Computed values

LaYZn2As2O2 (P4mm), substitutional C impurity at the As site, 1b position, fractional coordinates 0.5, 0.5, 0.8, optimal growth conditions for forming the defect by r2SCAN with HSE06 band edges -> formation energy (EF = Eg/2) 2.81 eV
HfTaSe4 (C2/m) by r2SCAN+rVV10 -> ε2 at 3 eV excluding the intraband (Drude) term 4.2, ε2 at 5 eV excluding the intraband (Drude) term 8.3
KNa3Zr2Se6 (C2/m) by HSE06 -> calculated direct gap Eg^dir 2.50 eV, calculated Eg^SOC 2.19 eV, calculated minimum direct band gap with spin-orbit coupling 2.44 eV
C16H13BrN2O5Pd (P-1) by r2SCAN+rVV10 -> nearest-neighbour H–C distance 1.07 angstrom, nearest-neighbour C–O distance 1.22 angstrom, nearest-neighbour N–C distance 1.32 angstrom, NN C–C separation 1.36 angstrom, nearest-neighbour Pd–C distance 1.94 angstrom, nearest-neighbour Pd–Br distance 2.55 angstrom
Ba3In4O9 (R32), negative charge carriers (e⁻) by HSE06 + SOC -> Seebeck coefficient (1e+18 cm⁻³ doping, 300 K) -329 μV K⁻¹, Seebeck coefficient (1e+19 cm⁻³ doping, 300 K) -148 μV K⁻¹, Seebeck coefficient (1e+20 cm⁻³ doping, 300 K) -40 μV K⁻¹
Zr3RhIrIn3 (P-6) by r²SCAN -> electron–phonon coupling constant λ 0.27, relative contribution of the three lowest phonon branches to λ 22 %, SC transition temperature (Tc) 0.00 K, superconducting critical temperature Tc (anisotropic calculation) 0.00 K, phonon-enhanced Sommerfeld coefficient 8.1 mJ/(K² mol of formula units), spin-summed Fermi-level DOS 0.34 per eV per atom
rhombohedral Ag3AsSe3(11-20) on a trigonal BaMg2P2(10-11) substrate by r2SCAN+rVV10 -> interface separation energy 0.857 J/m^2, shortest distance across the interface 2.43 angstrom, interface dipole (ID) 1.50 eV
La2Si2O7 (P1), substitutional N impurity at the O site, site at 0.56 0.63 0.11, multiplicity 1, Wyckoff letter a by r2SCAN with HSE06 band edges -> E_ZPL (electron capture, initial charge 0) 4.07 eV, Franck–Condon relaxation energy on electron trapping by the 0 charge state 1.36 eV, average phonon energy for electron capture in charge state 0 75 meV, Huang–Rhys factor (lower bound) for electron capture in the 0 charge state 18.1, PL peak position for radiative electron capture by the 0 charge state 2.71 eV
Bi(0001) on KMgF3(110) (cubic perovskite structure) by r2SCAN+rVV10 (remark: this method failed a lab check: a work of adhesion's change between two substrates) -> work of interfacial separation per unit area 0.230 J/m^2, effective work of adhesion min(W_sep, 2γ_metal) 0.233 J/m^2, contact angle θ 105 degrees
Sr6Co(CN2)2N3 (P2_12_12) by r²SCAN -> percentage lattice strain Δa/a at 1% volume dilatation 0.26, percent change in lattice parameter b per 1% change in volume 0.38, % change in c per 1% change in cell volume 0.37
Mg5SSe4 (I4/mmm), -1.5% biaxial strain in the (001) plane by BLYP -> ΔE vs. the undeformed cell 4.063 meV/atom, average of the two in-plane principal stresses (tension taken as positive) -1.928 GPa
CsNiRuBr6 (P312) by r2SCAN+U+rVV10 -> energy above the hull (EAH) 70 meV/atom, calculated density 4.27 g/cc
YCu (Cmcm) by r²SCAN -> reflectance (λ = 450 nm) 44 %, reflectance (λ = 550 nm) 57 %, reflectance (λ = 633 nm) 63 %, reflectance (λ = 650 nm) 64 %
SnGe4Si (Cm) by SevenNet-l3i5 (machine-learned potential) -> modulus of rigidity (Hill average) 25.59 GPa, Young's modulus (Voigt–Reuss–Hill average) 67.82 GPa, Poisson's ratio from the Hill-averaged bulk and shear moduli 0.325, empirically estimated Vickers hardness 3.864 GPa, longitudinal wave speed cL in a polycrystal 4.499 km/s, isotropic aggregate VS 2.290 km/s
Zn2Ge2As3P (C2) by r²SCAN (remark: signs depend on the cell's orientation) -> piezoelectric constant d34 -1.4 pC/N, piezoelectric constant d36 -0.6 pC/N
amorphous Si70N13O9H8 at 2.172 g/cm³ by r2SCAN+rVV10 (remark: a learned potential made the glass; this method failed its lab check; its conductivities tend to be low) -> κAF(600 K) 0.664 W/mK
SrTe3O8 (P4_2/m), substitutional N impurity at the O site, 4j, frac. coords. 0.32 0.95 0 by HSE06 -> (3+/+) charge transition level above the VBM 1.24 eV, (3+/+) charge transition level below the CBM 2.48 eV, (+/0) charge transition level above the VBM 1.33 eV, donor ionization energy (+/0) 2.40 eV, acceptor ionization energy (0/−) 1.35 eV, (0/−) charge transition level below the CBM 2.38 eV
SrSnSi3O9 (P-6c2), Sb on Sn's site, in the growth that favours it most by r2SCAN with HSE06 band edges -> E_form at the VBM (q = +1) -3.10 eV, E_form at the VBM (q = -1) 5.37 eV
Ca3Ni7Sn2 (R-3m) by r²SCAN -> reflectance (λ = 450 nm) 44 %, reflectance (λ = 550 nm) 54 %, reflectance (λ = 633 nm) 59 %, reflectance (λ = 650 nm) 60 %
BaAu2GeSeS3 (P1) by r2SCAN + SOC (remark: The undoped crystal's own electrons and holes change the coefficient by 10 μV/K or more up to 10¹⁸ per cm³ at 900 K, and the second set's often at heavier doping and lower temperature too. Those values hang on the gap, and on giving electrons and holes the same relaxation time. r2SCAN usually makes a gap too narrow. HSE06 gives these bands a gap of 1.44 eV) -> intrinsic carrier concentration at 600 K 2.3e+15 cm^-3, intrinsic carrier concentration at 900 K 1.1e+17 cm^-3
CsBe2(HPO4)(PO4) (P-1) by r²SCAN -> band-gap shift per unit pressure 114 meV/GPa, calculated slope of Eg versus the natural logarithm of volume -6.18 eV, calculated hydrostatic deformation potential of the lowest direct gap (dE/d ln V) -6.35 eV, K 54.0 GPa
La2RuSi (Amm2) by r²SCAN -> incompressibility 60 GPa
CaF2 (Fm-3m), complex of a substitutional Y impurity at the Ca site and a vacant Ca site by HSE06 (remark: shallow levels aren't counted) -> lowest stable charge state -1 e
NbCuSi (Pnma) by r²SCAN -> real dielectric function ε1(633 nm) 7.7, ε2 at 633 nm 20